Computed values

scandium indium aluminum nitride Sc6InAlN8 in Pmmm, #47, C substituting for N (next to 1 Al and 5 Sc), x_C = 12.5% | r²SCAN (remark: doubtful) | total magnetic moment per cell 0.203 μB | largest single-site spin moment (m_max) 0.079 μB